Computed values

* triclinic IrIn8Bi2 (P-1): r2SCAN plasma frequency 3.75 eV, root-mean-square Fermi velocity 6.23 ×10⁵ m/s, interconnect figure of merit ρλ 23.5 ×10⁻¹⁶ Ω m², smallest principal plasma frequency 3.23 eV, ωp,max 4.39 eV, resistivity–mean free path product along the best axis 17.5 ×10⁻¹⁶ Ω m²
* DyMn2 (Fd-3m): r2SCAN plasma frequency 1.37 eV, root-mean-square Fermi velocity 1.61 ×10⁵ m/s, interconnect figure of merit ρλ 45.3 ×10⁻¹⁶ Ω m²
* tetragonal Hf4TiIn3 (P4/mmm): r2SCAN plasma frequency 3.91 eV, root-mean-square Fermi velocity 3.63 ×10⁵ m/s, interconnect figure of merit ρλ 13.3 ×10⁻¹⁶ Ω m², smallest principal plasma frequency 2.24 eV, ωp,max 4.53 eV, resistivity–mean free path product along the best axis 10.3 ×10⁻¹⁶ Ω m²
* trigonal La4As2Cl3 (P-3m1): r2SCAN+rVV10 plasma frequency 2.96 eV, root-mean-square Fermi velocity 4.50 ×10⁵ m/s, interconnect figure of merit ρλ 26.7 ×10⁻¹⁶ Ω m², smallest principal plasma frequency 0.28 eV, ωp,max 3.62 eV, resistivity–mean free path product along the best axis 17.9 ×10⁻¹⁶ Ω m²
* tetragonal NbVB (I4/mmm): r2SCAN plasma frequency 4.78 eV, root-mean-square Fermi velocity 4.82 ×10⁵ m/s, interconnect figure of merit ρλ 11.3 ×10⁻¹⁶ Ω m², smallest principal plasma frequency 3.63 eV, ωp,max 5.26 eV, resistivity–mean free path product along the best axis 9.63 ×10⁻¹⁶ Ω m²
* RbGdAgTe3 (Cmcm): r2SCAN+rVV10 plasma frequency 2.03 eV, root-mean-square Fermi velocity 2.85 ×10⁵ m/s, interconnect figure of merit ρλ 39.2 ×10⁻¹⁶ Ω m², smallest principal plasma frequency 0.78 eV, ωp,max 2.46 eV, resistivity–mean free path product along the best axis 27.5 ×10⁻¹⁶ Ω m²
* CaPdPtAl2 (P4/nmm): r2SCAN plasma frequency 4.85 eV, root-mean-square Fermi velocity 6.12 ×10⁵ m/s, interconnect figure of merit ρλ 13.7 ×10⁻¹⁶ Ω m², smallest principal plasma frequency 4.01 eV, ωp,max 5.21 eV, resistivity–mean free path product along the best axis 11.6 ×10⁻¹⁶ Ω m²
* tetragonal Fe4Ni5 (I4/mmm): r2SCAN plasma frequency 6.27 eV, root-mean-square Fermi velocity 4.06 ×10⁵ m/s, interconnect figure of merit ρλ 9.17 ×10⁻¹⁶ Ω m², smallest principal plasma frequency 6.25 eV, ωp,max 6.31 eV, resistivity–mean free path product along the best axis 7.19 ×10⁻¹⁶ Ω m²
* MgPdIr2O6 (Cmmm): r2SCAN plasma frequency 1.85 eV, root-mean-square Fermi velocity 1.86 ×10⁵ m/s, interconnect figure of merit ρλ 29.8 ×10⁻¹⁶ Ω m², smallest principal plasma frequency 1.31 eV, ωp,max 2.22 eV, resistivity–mean free path product along the best axis 22.6 ×10⁻¹⁶ Ω m²
* hexagonal ZrCu5 (P6/mmm): r2SCAN plasma frequency 4.66 eV, root-mean-square Fermi velocity 3.45 ×10⁵ m/s, interconnect figure of merit ρλ 8.64 ×10⁻¹⁶ Ω m², smallest principal plasma frequency 4.31 eV, ωp,max 5.27 eV, resistivity–mean free path product along the best axis 7.01 ×10⁻¹⁶ Ω m²
* monoclinic La2Ru2Zn3 (C2/m): r2SCAN plasma frequency 2.81 eV, root-mean-square Fermi velocity 3.29 ×10⁵ m/s, interconnect figure of merit ρλ 22.5 ×10⁻¹⁶ Ω m², smallest principal plasma frequency 2.03 eV, ωp,max 3.57 eV, resistivity–mean free path product along the best axis 15.3 ×10⁻¹⁶ Ω m²
* BaIr2Zn3 (Cmcm): r2SCAN plasma frequency 2.73 eV, root-mean-square Fermi velocity 3.05 ×10⁵ m/s, interconnect figure of merit ρλ 22.9 ×10⁻¹⁶ Ω m², smallest principal plasma frequency 1.74 eV, ωp,max 3.16 eV, resistivity–mean free path product along the best axis 15.9 ×10⁻¹⁶ Ω m²